First-principles data

- 1T-hafnium disulfide in P-3m1, no. 164: r²SCAN+D3(BJ)-ATM unit cell volume (3 atoms) 67.67 Å³
- SrRuSn3 in I4mm: PBEsol unit cell volume (10 atoms) 252.9 Å³, volume per atom 25.29 Å³
- BeSc2Se4 in Pnma, no. 62: r2SCAN unit cell volume (Z = 4) 632.0 Å³
- Ba3Lu4O9 in R3: PBEsol unit cell volume (hexagonal axes) 761.1 Å³, number of formula units Z 3
- D022 vanadium trialuminide in I4/mmm, no. 139: BEEF-vdW unit cell volume (Z = 2) 117.6 Å³
- TaVB4 in Immm: PBE unit cell volume (12 atoms) 103.3 Å³
- AsSbTe3 in C2/m, no. 12: LDA unit cell volume (Z = 4) 587.9 Å³
- rutile MgF2 in P42/mnm: PBE+D3 unit cell volume (6 atoms) 66.98 Å³
- CsNaSb2Sn2 in R-3m, no. 166: r²SCAN+rVV10 unit cell volume (hexagonal axes) 644.4 Å³, number of formula units Z 3, volume per atom 35.80 Å³
- Cl3Na2 in R-3c, no. 167: MACE-MPA-0 (machine-learned potential) (remark: doubtful: it relaxed to a cell whose proportions differ from the given one's by over 8%) unit cell volume (hexagonal axes, Z = 6) 774.7 Å³
- HfNbSTe3 in P3m1, no. 156: rev-vdW-DF2 unit cell volume (Z = 1) 157.6 Å³
- CGa4O4 in Cmc21, no. 36: r2SCAN unit cell volume (36 atoms) 488.8 Å³, volume per atom 13.58 Å³